| compound | symmetry | functional | result |
|---|---|---|---|
| Rb2LiAgBr2Cl2 | Pmm2 | GGA-PBEsol | cell volume V 233.0 Å³; number of formula units Z 1 |
| monoclinic CsInSb | C2/m | r²SCAN+rVV10 | cell volume V (Z = 4) 489.6 Å³; volume per atom 40.80 Å³ |
| orthorhombic RbPbCl3 | Cmmm | r²SCAN+rVV10 | cell volume V (Z = 4) 553.4 Å³ |
| tetragonal Ga2SiTe | I-42d | r²SCAN | cell volume V 412.4 Å³; number of formula units Z 4; volume per atom 25.77 Å³ |
| tetragonal RbNaMg2P2 | P4mm | LDA | cell volume V 141.4 Å³; number of atoms in the cell 6 |
| AuCu2 | P-3m1 | GGA-PBE | cell volume V 43.16 Å³; number of formula units Z 1 |
| hexagonal LaB8 | P6/mmm | MS2 | cell volume V (9 atoms) 137.0 Å³; volume per atom 15.22 Å³ |
| YNbO4 | P21 | MACE-MPA-0 (machine-learned potential) | cell volume V 150.4 Å³; number of formula units Z 2 |
| tetragonal LaGeP2 | P4/mbm | r²SCAN+rVV10 | cell volume V (8 atoms) 165.5 Å³; volume per atom 20.69 Å³ |
| orthorhombic Sr2PdAu3 | Pmm2 | r²SCAN | cell volume V (6 atoms) 150.4 Å³ |
| tetragonal TiHfSb | I4mm | vdW-DF3-opt2 | cell volume V 118.3 Å³; number of atoms in the cell 6 |
| monoclinic Mn3InGaAl | Pm | GGA-PBEsol | cell volume V (6 atoms) 83.78 Å³; volume per atom 13.96 Å³ |
| orthorhombic Sc4As3Te | Cmmm | r²SCAN | cell volume V 346.6 Å³; number of atoms in the cell 16; volume per atom 21.67 Å³ |
| tetragonal CdHg3S4 | I-42m | SOGGA | cell volume V (16 atoms) 400.2 Å³ |
| tetragonal Li2Mg3Ge2Se8 | P-4 | r²SCAN | cell volume V 376.2 Å³; number of formula units Z 1 |
| orthorhombic MgZn2Be3Te6 | Pna21 | r²SCAN+rVV10 | cell volume V (48 atoms) 1241 Å³ |
| monoclinic C4H6S | C2/c | LDA | cell volume V (132 atoms) 1202 Å³; volume per atom 9.109 Å³ |
| monoclinic In8Al2P8BiSb | Pm | r²SCAN | cell volume V (20 atoms) 532.6 Å³ |
| tetragonal Sr2ZrTiN4 | P4/nmm | r²SCAN | cell volume V 251.7 Å³; number of atoms in the cell 16 |
| tetragonal Cr2PtAu5 | I4/mmm | r²SCAN+rVV10 | cell volume V (16 atoms) 261.6 Å³; volume per atom 16.35 Å³ |
| monoclinic Ta2Cr2C3 | C2/m | r²SCAN | cell volume V (Z = 2) 154.8 Å³ |
| P2S3 | R-3m | rVV10 | cell volume V (hexagonal axes) 283.7 Å³; number of formula units Z 3; volume per atom 18.91 Å³ |
| cubic Mo2WAl | Fm-3m | EAM (force field) | cell volume V (16 atoms) 261.9 Å³ |
| tetragonal Cd4N2Se | I-4 | HSE | cell volume V (Z = 2) 357.4 Å³ |